Computed values

MnPd2Zn [Pmma]
functional: DFT (r2SCAN)
unit cell volume (Z = 2): 116.6 Å³

Hf2S4Br3Cl [P1]
functional: HSE06+D3(BJ)
unit cell volume: 243.0 Å³
number of formula units Z: 1

WPt6Ga [P4/mmm]
functional: hybrid DFT (HSE06)
unit cell volume (8 atoms): 120.7 Å³

LiNb3O8 [P21/c]
functional: r²SCAN+D3
unit cell volume (48 atoms): 543.4 Å³
volume per atom: 11.32 Å³

Ca4Cd [I4/m]
functional: DFT (PBEsol)
unit cell volume (Z = 2): 351.8 Å³
volume per atom: 35.18 Å³

PHF2 [P212121]
functional: r²SCAN+D3(BJ)
unit cell volume (16 atoms): 195.2 Å³

L12 AgCu3 [Pm-3m]
functional: EAM (force field)
unit cell volume: 53.08 Å³
number of atoms in the cell: 4

B2 MgAg [Pm-3m]
functional: optB88-vdW
unit cell volume (Z = 1): 36.48 Å³

InVO4 [I41/a]
functional: DFT (PBEsol)
unit cell volume (Z = 4): 262.1 Å³

Ni17AgSn4Se4 [P4mm]
functional: DFT (r2SCAN)
unit cell volume: 364.5 Å³
number of atoms in the cell: 26

B4BiAsSb2 [Amm2]
functional: DFT (r2SCAN)
unit cell volume: 282.0 Å³
number of atoms in the cell: 16

CoPdNi [P3m1]
functional: EAM (force field)
unit cell volume: 37.65 Å³
number of atoms in the cell: 3
volume per atom: 12.55 Å³

Hf3SnO8 [P-4m2]
functional: DFT (r2SCAN)
unit cell volume: 133.1 Å³
number of formula units Z: 1
volume per atom: 11.09 Å³

Ba2Sr3Ca [C2/c]
functional: DFT (r2SCAN)
unit cell volume: 1402 Å³
number of formula units Z: 4

β-SiB3
functional: r²SCAN+rVV10
unit cell volume (64 atoms): 649.6 Å³

Tl4PtNiH4 [P4/mmm]
functional: MACE-MPA-0 (machine-learned potential)
unit cell volume: 177.8 Å³
number of atoms in the cell: 10

Al2ZrO5 [Cmcm]
functional: DFT (r2SCAN)
unit cell volume (Z = 4): 356.7 Å³
volume per atom: 11.15 Å³

Y2C electride [R-3m]
functional: r²SCAN+rVV10
unit cell volume (hexagonal axes, 9 atoms): 206.5 Å³

ZnTe [Pmmn]
functional: DFT (r2SCAN)
unit cell volume (12 atoms): 370.7 Å³

Sn2GeC [C2/m]
functional: DFT (r2SCAN)
unit cell volume (Z = 4): 351.0 Å³

AgAuZnSiTe4 [I-4]
functional: DFT (r2SCAN)
unit cell volume (Z = 2): 474.5 Å³

NaLaHf2O6 [Cmmm]
functional: DFT (r2SCAN)
unit cell volume: 267.8 Å³
number of atoms in the cell: 20
volume per atom: 13.39 Å³

Th3NpO4Se4 [I4mm]
functional: MACE-MPA-0 (machine-learned potential)
unit cell volume (Z = 2): 452.8 Å³

RbPbTlBr6 [P312]
functional: r²SCAN+rVV10
unit cell volume (9 atoms): 345.8 Å³